First-principles data

r²SCAN predicts that LaCu3Al5 in Cmcm has a formation energy of -0.36 eV per atom. r²SCAN gives orthorhombic CoCu$_{49}$Ge$_6$ (cobalt copper germanide) in Pmm2 a density of 9.08 g/cm³, a cohesive energy of 3.89 eV/atom and a states at Fermi level of 0.299 per eV per atom. r²SCAN predicts that Sr2PtCu in P21/m has an electrons per atom (filled shells, Pt 5d) of 9.5, a band centre from the Fermi level (filled shells, Pt 5d) of -2.94 eV, an electrons per atom (filled shells, Cu 3d) of 9.9 and a band centre from the Fermi level (filled shells, Cu 3d) of -2.77 eV. r²SCAN+U gives BiMn2O6 in P-31m a formation energy of -1.65 eV per atom. r²SCAN gives CaZrPt2As2 in P63/mmc a states at the Fermi level per eV per atom of its element (Ca 3d) of 0.19, a states at the Fermi level per eV per atom of its element (Zr 4d) of 0.69, a states at the Fermi level per eV per atom of its element (Pt 5d) of 0.27, a states at the Fermi level per eV per atom of its element (As 4s) of 0.011 and a states at the Fermi level per eV per atom of its element (As 4p) of 0.30. r²SCAN+rVV10 predicts that a cubic AuZn (110)/hexagonal BN (0001) stack, fit 2 has a shortest distance across of 3.32 Å and an interface dipole of 0.692 eV. r²SCAN predicts that trigonal Zn$_5$CdS$_4$Se$_2$ in P3m1 (under an applied pressure of 2 GPa) has a lowest optical phonon at the zone centre (negative if imaginary) of 29.60 cm⁻¹, a mean electronic relative permittivity of 5.761, a long-wavelength refractive index (mean over directions) of 2.400 and a birefringence (extraordinary less ordinary index) of 0.019. HSE06 predicts that tetragonal Sr$_3$GeO$_5$ in I4cm has a calculated band gap of 4.47 eV. rVV10 predicts that hexagonal Ti-Ta-Al compound TiTaAl in P6$_3$/mmc has a density of states within about 0.2 eV of the Fermi level of 0.411 states/eV per atom. r²SCAN predicts that rhombohedral AuScS$_2$ (gold scandium sulfide) in R3m has a density of 6.18 g/cm³. PET-OMAD-S (machine-learned potential) gives tetragonal KCdSb (potassium cadmium antimonide) in P4/nmm a bulk modulus of 23 GPa. r²SCAN+rVV10 shifted to the HSE06 gap predicts that tetragonal PbCs$_2$I$_2$Br$_2$ in I4/mmm has a refractive index at long wavelengths of 1.98, an electronic permittivity of 3.90, a refractive index at 589 nm of 2.10, a birefringence at long wavelengths of 0.026, a birefringence at 589 nm of 0.009 and an onset of direct absorption at 1 per μm of 2.67 eV. phonons alone in r²SCAN, at 300 K predicts that tetragonal Li$_2$PdH$_2$ (lithium palladium hydride) in I4/mmm has a mean free path of electrons at 300 K of 38.5 nm. SevenNet-0 (machine-learned potential) predicts that monoclinic MgHg$_2$Te$_3$ (magnesium mercury telluride) in Cc has a lowest optical phonon at the zone centre (negative if imaginary) of 21.97 cm⁻¹. r²SCAN predicts that Sc6AuAl5 in Cmmm has a shear modulus of 32.9 GPa, a Young's modulus of 87.6 GPa, a Poisson ratio of 0.33, a density of 4.30 g/cm³, a hydrostatic bulk modulus of 85.7 GPa and a universal anisotropy index of 16. PBEsol gives InGa2Sb3 in Imm2 a bulk modulus of 48 GPa. HSE06 gives As substituting for O (2-fold site) in ZnWO4 in P2/c (1 in 16) (remark: doubtful: it relaxed to a cell whose proportions differ from the given one's by over 8%) a calculated widest gap near the Fermi level of 1.957 eV, a calculated gap between filled and empty levels of 1.957 eV, a net spin moment of the cell of 1 μB and a largest spin moment on one atom of 0.382 μB. r²SCAN gives orthorhombic Hf$_3$RhC (hafnium rhodium carbide) in Cmcm an interband ε2 (3 eV) of 11 and an interband ε2 (5 eV) of 9.4. r²SCAN shifted to the HSE06 gap predicts that Hf2NiRuSb2 in I-42d has a refractive index at 589 nm (across c) of 4.90 and a refractive index at 589 nm (along c) of 5.23. r²SCAN gives Ca2AgAu in Pmc21 a volume of 25.8 Å³ per atom. r²SCAN gives rhombohedral Sr-Mg-Ag compound Sr$_2$Mg$_2$Ag$_{15}$ in R$\bar{3}$m a width of hyperbolic range of 0.00 eV and a mean interband ε2 from 800 to 2500 nm of 36. r²SCAN+rVV10 predicts that trigonal BiGeTe$_3$ in P$\bar{3}$1m has a volume of 34.0 Å³ per atom. r²SCAN predicts that monoclinic BaGaAlO$_4$ (barium gallium aluminum oxide) in C2 has a refractive indices for light polarised (at θ = 37° from z and φ = 180° from x) of 1.722, a refractive indices for light polarised (along b) of 1.743 and a refractive indices for light polarised (at θ = 53° from z and φ = 0° from x) of 1.755. PBEsol gives hexagonal RbTe (rubidium telluride) in P$\bar{6}$2m (under an applied pressure of 0.5 GPa) a volume of 44.2 Å³ per atom.